orthorhombic GaAu2Cu4 (space group Cmmm, orthorhombic) was studied in r2SCAN, where its energy above hull (E_hull) equals 70 meV/atom, its atomization energy per atom equals 3.63 eV/atom, its N(E_F) equals 0.35 per eV per atom, its unrenormalized Sommerfeld coefficient γ_0 equals 5.81 mJ/(mol K²), its density equals 11.9 g cm⁻³ and its E_form (SOC) equals -0.027 eV/atom.

Within r2SCAN, tetragonal Ga2Cu9Y (space group I41/amd, tetragonal) is found to have an energy above hull (E_hull) of 35 meV/atom, an atomization energy per atom of 3.91 eV/atom, a N(E_F) of 0.45 per eV per atom, an unrenormalized Sommerfeld coefficient γ_0 of 12.6 mJ/(mol K²) and a density of 8.15 g cm⁻³.

hexagonal AlCo3Sc2 (space group P63/mmc, hexagonal) was studied in r2SCAN, where its energy above hull (E_hull) equals 0.0 meV/atom, its atomization energy per atom equals 4.69 eV/atom, its N(E_F) equals 0.71 per eV per atom, its unrenormalized Sommerfeld coefficient γ_0 equals 10.02 mJ/(mol K²) and its density equals 5.55 g cm⁻³.

ZnGa4Al2 (space group P21/m) was studied in r2SCAN, where its energy above hull (E_hull) equals 121 meV/atom, its atomization energy per atom equals 2.74 eV/atom, its N(E_F) equals 0.35 per eV per atom, its unrenormalized Sommerfeld coefficient γ_0 equals 5.74 mJ/(mol K²) and its density equals 5.38 g cm⁻³.

tetragonal GaPt4Ca2Si3 (space group P-4m2, tetragonal) was studied in r2SCAN, where its energy above hull (E_hull) equals 5 meV/atom, its atomization energy per atom equals 5.38 eV/atom, its N(E_F) equals 0.46 per eV per atom, its unrenormalized Sommerfeld coefficient γ_0 equals 10.9 mJ/(mol K²), its density equals 9.53 g cm⁻³ and its E_form (SOC) equals -0.990 eV/atom.

Within r2SCAN, orthorhombic Ga4CuMnSc2 (space group Amm2, orthorhombic) is found to have an energy above hull (E_hull) of 47 meV/atom, an atomization energy per atom of 3.80 eV/atom, a N(E_F) of 0.56 per eV per atom, an unrenormalized Sommerfeld coefficient γ_0 of 10.64 mJ/(mol K²) and a density of 6.18 g cm⁻³.

MoNiP2 (space group Pnma) was studied in r2SCAN, where its energy above hull (E_hull) equals 91 meV/atom, its atomization energy per atom equals 4.80 eV/atom, its N(E_F) equals 0.37 per eV per atom, its unrenormalized Sommerfeld coefficient γ_0 equals 3.52 mJ/(mol K²) and its density equals 6.89 g cm⁻³.

Within r2SCAN, hexagonal Co6YSi6 (space group P6/mmm, hexagonal) is found to have an energy above hull (E_hull) of 168 meV/atom, an atomization energy per atom of 5.07 eV/atom, a N(E_F) of 0.28 per eV per atom, an unrenormalized Sommerfeld coefficient γ_0 of 8.7 mJ/(mol K²) and a density of 6.45 g cm⁻³.